Calculated properties

- tetragonal SrRu<sub>2</sub>BP [I4mm]: r2SCAN EFG tensor eigenvalue V<sub>zz</sub> for Sr -8.44 ×10²¹ V/m², η<sub>Q</sub>(Sr) 0.00, Sr quadrupolar coupling constant C<sub>Q</sub> (absolute value) 62.2 MHz, max. NQR freq. (Sr) 10.4 MHz, EFG tensor eigenvalue V<sub>zz</sub> for Ru 12.3 ×10²¹ V/m², η<sub>Q</sub>(Ru) 0.16
- orthorhombic YNi<sub>4</sub>Sn [Cmmm]: r2SCAN nearest-neighbour spacing d(Ni–Ni) 2.46 angstrom, first-neighbor distance r(Ni–Sn) 2.54 angstrom, first-neighbor distance r(Y–Ni) 2.77 angstrom
- cubic Cs<sub>2</sub>Pb<sub>2</sub>Te<sub>3</sub> (110) [I2<sub>1</sub>3]: r²SCAN+rVV10 surface formation energy 0.17 J/m^2
- trigonal BaAlP<sub>2</sub>O<sub>8</sub> [P-3m1]: LDA (remark: without LO-TO splitting) ω<sub>max</sub>(Γ) 1083 cm⁻¹
- MnNb4O12 [P1], at 600 K: r²SCAN+U κ<sub>L</sub> ∥ a (within one 100 nm grain) 2.4 W/(m K), phonon thermal conductivity in the b direction inside one 100 nm grain 2.4 W/(m K), intragranular κ<sub>lat</sub> along the c axis (grain size 100 nm) 1.9 W/(m K)
- tetragonal ordered ZnGe<sub>0.5</sub>Si<sub>0.5</sub>As<sub>2</sub> [I-4]: r2SCAN static dielectric constant 13.8
- amorphous HfO<sub>2</sub>, substitutional Sn impurity at the Hf site (Sn<sub>Hf</sub>), mean over sites: r2SCAN (remark: the same calculation in HSE06 failed its lab check; a learned potential made the glass) trap level E<sub>t</sub> − E<sub>v</sub> (0/1+) 0.23 eV, acceptor ionization energy (1-/0) 3.59 eV, trap level E<sub>t</sub> − E<sub>v</sub> (2-/1-) 2.36 eV, trap level E<sub>t</sub> − E<sub>v</sub> (2-/0) 2.98 eV
- Sr5Mn3O12F [P63/m]: r²SCAN+U average phonon frequency of the Sr atoms 132 cm⁻¹, average phonon frequency of the Mn atoms 369 cm⁻¹, average phonon frequency of the O atoms 408 cm⁻¹, average phonon frequency of the F atoms 219 cm⁻¹